First-principles data

Crystal, Space group, Case, Method, Calculated E_gap [eV]
SrS3(100) slab, No. 113, 10.0 Å thick layer, DFT-LDA, 1.2
AgAl2AsTe2, No. 119, -, sX-LDA, 1.3
Ti3NbCo2, No. 123, -, r²SCAN, 0.0
Pd8Bi2Se, No. 12, -, HSE, 0.0